crystal	space group	theory	remark	unit-cell volume [Å³]	number of formula units Z
La2SrO4	C2/m, #12	r²SCAN+D3(BJ)	doubtful: two programs disagree under rVV10	495.9	4